Crystal & Symmetry & Functional & Result \\
\hline
Li8Rh4AlGa3 & P-43m, #215 & r2SCAN meta-GGA & cell volume 209.9 Å³; number of formula units Z 1 \\
ScZr5N6 & C2/m, #12 & r2SCAN meta-GGA & cell volume 286.3 Å³; number of atoms in the cell 24; volume per atom 11.93 Å³ \\
CsSbTeO6 & Imma & DFT (PBE) & cell volume 559.1 Å³; number of atoms in the cell 36 \\
RbGaO2 & I-42d, #122 & MACE-MPA-0 (machine-learned potential) & cell volume (16 atoms) 271.8 Å³ \\